Computed values

r2SCAN with HSE06 band edges run on ordered Cu2Cd0.5Zn0.5SnS4 (P-42m), F_S defect, defect on 4n (0.26, 0.26, 0.14), at its most favourable allowed chemical potentials finished: formation energy (EF = Eg/2) = 1.03 eV
r2SCAN with HSE06 band edges run on La2O2Te (lanthanum oxytelluride) (I4/mmm), Te_i defect, growth conditions most conducive to defect formation finished: formation energy (EF = Eg/2) = 2.22 eV
r2SCAN with HSE06 band edges run on BaZn3V2O8(OH)2 (R-3m), K on Ba's site, in the growth that favours it most (remark: further charges may be stable; By its imaginary polar vibration the perfect crystal would distort at 0 K, and these numbers are for the undistorted form) finished: formation energy (EF = Eg/2) = -0.21 eV
r2SCAN with HSE06 band edges run on Y(BH4)3 (Fm-3c), La on Y's site, in equilibrium with the phases into which the crystal would decompose (remark: further charges may be stable) finished: formation energy (EF = Eg/2) = 0.68 eV